At the r²SCAN+U level, Ba$_{3}$CoRu$_{2}$O$_{9}$(001) surface [No. 63] (a half layer of Co termination above BaO$_{3}$) shows a change in distance of the outermost Co atoms from the slab midplane on relaxation of -0.57 Å.
At the r2SCAN level, Y$_{2}$PdGa(001) surface [No. 11] (Y termination above Ga) shows a change in distance of the outermost Y atoms from the slab midplane on relaxation of -0.12 Å.
At the r2SCAN level, the (010) surface of La(H2PO2)3 [P-1] (ending in HO over H) shows a change in distance of the outermost O atoms from the slab midplane on relaxation of -0.28 Å and a change in distance of the outermost H atoms from the slab midplane on relaxation of -0.01 Å.
At the r2SCAN level, Zn$_{4}$P$_{6}$ON$_{12}$(110) surface [No. 217] (a half layer of P termination above 2 N, Zn and P$_{2}$N$_{3}$) shows a change in distance of the outermost P atoms from the slab midplane on relaxation of 0.12 Å.
At the r²SCAN+rVV10 level, AgCd$_{2}$GaTe$_{4}$(101) surface [No. 121] (a half layer of Ag termination above Te) shows a change in distance of the outermost Ag atoms from the slab midplane on relaxation of -1.18 Å.
At the r2SCAN level, the (001) facet of chromium diphosphide (CrP$_{2}$) [No. 12] (P termination above Cr) shows a change in distance of the outermost P atoms from the slab midplane on relaxation of -0.44 Å.
According to r2SCAN, the (110) surface of Ni2B [I4/mcm] (ending in half a plane of Ni over Ni) has a change in distance of the outermost Ni atoms from the slab midplane on relaxation of -0.24 Å.
At the r2SCAN level, the (101) surface of HfGeO4 [I41/a] (ending in O over Ge) shows a change in distance of the outermost O atoms from the slab midplane on relaxation of 0.05 Å.